Formula	Symmetry	Method	Remark	Magnetic moment [μB per formula unit]
AgCuRhTiO4	Pm, #6	r2SCAN+U	the magnetic order is undecided	0.04
MnCo	Pm-3m, #221	WC	-	4.00
Ca5MgFe4(CO2)2(CO3)12	P-1, #2	r2SCAN+U	-	0.00
Ni2Fe3P6TeO24	R3	r2SCAN+U	-	0.00
Cu3MoAsSe3	R3m, #160	DFT (r2SCAN)	-	0.00
Y2Mn2IrRuGe4	C222	DFT (PBEsol)	another spin order may be lower	5.71
Al2SnO4	Ama2, #40	r2SCAN+rVV10	-	0.00
Yb2Pd6Si	R-3m, #166	DFT-LDA	the magnetic order is undecided	0.47
CoAuCu	P3m1	optB88-vdW	-	0.00
SrPuO4	C2/m	DFT (r2SCAN)	-	2.00
Ba6Rh5O16	Cmce, #64	DFT (r2SCAN)	-	3.00
BeCN2	P63cm, #185	DFT (r2SCAN)	-	0.00
(NH4)2K10LiZn6RhF28	P1, #1	r2SCAN+rVV10	-	0.00
Rh2TiTe6	P-31m, #162	r2SCAN+D4	-	0.00
TaVNi14	P4/mmm, #123	DFT (r2SCAN)	-	4.70
La2CoNiGe4	Amm2, #38	DFT (r2SCAN)	-	0.00
pašavaite (Pd3Pb2Te2)	-	DFT (PBE)	-	0.00
perovskite gadolinium scandate	-	hybrid DFT (HSE06)	other calculations of this phase find no net moment	7.0
CoIrAl2	P4/mmm, #123	DFT (PBE)	-	0.26
Co2Pt2GaGe	P-6m2, #187	DFT (PBE)	another spin order may be lower	2.40
MgGe4Te5	R-3m, #166	r2SCAN+rVV10	-	0.00
sodium nitrate	R32, #155	DFT (r2SCAN)	-	0.00
Hf4Ni3Pd9	P-6m2, #187	DFT (r2SCAN)	-	0.00
ScRe	Pm-3m	DFT (r2SCAN)	-	0.00